DFT results

Crystal, Space group, System, Theory, Result
CaAg2CoF6, P21/c, -, r2SCAN+U and HSE06, highest polar longitudinal frequency 487 cm-1
La8GaGe5, "I-4, tetragonal", -, r²SCAN, magnetisation 0.016 T; spin polarisation at Fermi level -29 %
Hg3Tl6SeS2, "C2/m, monoclinic", -, r2SCAN+rVV10, energy of formation -0.3 eV/atom
Hg2Ge2AsP3, C2, V on Ge's site, r2SCAN with HSE06 band edges, transition level above valence band (0/-1) 0.46 eV; transition level below conduction band (0/-1) 0.03 eV